Compound; Symmetry; Theory; Remark; Result
Co2CuSn4; C2/m; DFT (r2SCAN); -; average distance from the Sn site to its first coordination shell 3.031 angstrom
FePtSbO₆; P3̄1c; r²SCAN+U; -; "shear modulus 94.1 GPa; Young's modulus 243 GPa; Poisson's ratio σ 0.29; ρ_calc 7.86 g/cm^3; modulus of hydrostatic compression 183 GPa; universal anisotropic index 0.58"
Na3Bi2PuTe6; C2/m; r²SCAN+rVV10; -; volume 32 Å³ per atom
Ti2PdPt; P4/mmm; DFT (r2SCAN); -; "CIE L* 78; CIE a* 4; CIELAB yellow-blue coordinate b* 5; C*_ab 7"
gallium(III) telluride; Imm2; r²SCAN with spin–orbit coupling; The undoped crystal's own electrons and holes change the coefficient by 10 μV/K or more up to 10¹⁸ per cm³ at 600 K and up to 10¹⁹ at 900 K, and the second set's often at heavier doping and lower temperature too. Those values, of which some even have their sign reversed, hang on the gap, and on giving electrons and holes the same relaxation time. r2SCAN usually makes a gap too narrow. HSE06 gives these bands a gap of 0.92 eV; "σ_aa/τ at zero doping and T = 300 K 0.00020 ×10¹⁸ per Ω m s; σ_aa/τ at zero doping and T = 600 K 0.11 ×10¹⁸ per Ω m s; σ_aa/τ at zero doping and T = 900 K 1.1 ×10¹⁸ per Ω m s; σ_b/τ (undoped, 300 K) 2.9e-05 ×10¹⁸ per Ω m s; σ_b/τ (undoped, 600 K) 0.018 ×10¹⁸ per Ω m s; σ_b/τ (undoped, 900 K) 0.22 ×10¹⁸ per Ω m s"
Sr₂RhAuAl₄; Amm2; DFT (r2SCAN); -; "interband contribution to ε_2 at 3 eV 10; interband contribution to ε_2 at 5 eV 4.7"
NbMo₆; Fmmm; DFT (r2SCAN); -; "ρ_calc 9.958 g/cm^3; mean nearest-neighbor separation 2.721 angstrom; lattice parameter a 3.168 angstrom; lattice constant b 4.481 angstrom; unit cell dimension c 31.41 angstrom; mean bond length between the Nb site and its 8 nearest neighbours 2.777 angstrom"
Sb₂OSeS; C2/m; r²SCAN+rVV10; -; "phonon cutoff frequency 649 cm⁻¹; highest long-wavelength LO phonon frequency ω_LO 621 cm⁻¹"
Ba2ScBiTi2O9; Cmmm; hybrid DFT (HSE06); -; volume 13 Å³ per atom
potassium triiodomercurate; Pna2₁; hybrid DFT (HSE06); -; computed band gap 2.9 eV
CuCdO₂; I4₁/a; DFT (r2SCAN); the magnetic order is undecided; net magnetization 0.0 μ_B/atom
LaZr2N4; Pnma; DFT (r2SCAN); -; bulk modulus 181 GPa